Crystal & Symmetry & Functional & Result \\
\hline
La$_2$Ni$_2$Se$_5$ & Pbam & r²SCAN+rVV10 & unit cell volume (18 atoms) 410.9 Å³ \\
GaAl3N4 & Pm & DFT (r2SCAN) & unit cell volume (8 atoms) 85.19 Å³ \\
BiBeF5 & C2/c & DFT (r2SCAN) & unit cell volume 448.0 Å³; number of atoms in the cell 28 \\
AsGa & P4$_2$/mnm & hybrid DFT (HSE06) & unit cell volume (8 atoms) 193.8 Å³ \\
Hf2Se3 & Cc & DFT (r2SCAN) & unit cell volume (Z = 8) 903.6 Å³ \\
Ga3Sb2PAs4 & R3m & DFT (PBE) & unit cell volume (hexagonal axes) 832.3 Å³; number of formula units Z 3 \\
In$_2$RhY & Cmcm & DFT (r2SCAN) & unit cell volume 346.2 Å³; number of atoms in the cell 16; volume per atom 21.64 Å³ \\
AuGeTe & Pca2$_1$ & r²SCAN+rVV10 & unit cell volume (12 atoms) 278.0 Å³; volume per atom 23.17 Å³ \\
YInSn2 & P4/mmm & DFT (r2SCAN) & unit cell volume 101.9 Å³; number of atoms in the cell 4; volume per atom 25.47 Å³ \\
corundum-type Mg$_4$O$_9$Ta$_2$ & P$\bar{3}$c1 & DFT (r2SCAN) & unit cell volume 321.9 Å³; number of formula units Z 2; volume per atom 10.73 Å³ \\
SrMgZnGa2 & I-4m2 & mBEEF & unit cell volume (10 atoms) 221.6 Å³ \\
HfN$_4$Ti$_2$Zr & R3m & PET-OMAD-S (machine-learned potential) & unit cell volume (hexagonal axes) 250.9 Å³; number of formula units Z 3 \\
C$_{16}$H$_{22}$N$_4$NiO$_{10}$S$_2$ & P$\bar{1}$ & r²SCAN+rVV10 & unit cell volume 521.4 Å³; number of formula units Z 1; volume per atom 9.480 Å³ \\
Hg$_3$Se$_2$Sn$_2$Te$_3$ & C2/m & DFT (PBEsol) & unit cell volume 532.7 Å³; number of formula units Z 2 \\
LaPt$_2$Si & R$\bar{3}$m & DFT (PBEsol) & unit cell volume (hexagonal axes) 237.5 Å³; number of atoms in the cell 12 \\
ordered Ga$_{0.75}$Al$_{0.25}$P$_{0.75}$As$_{0.25}$ & Amm2 & DFT (PBE) & unit cell volume 344.5 Å³; number of atoms in the cell 16 \\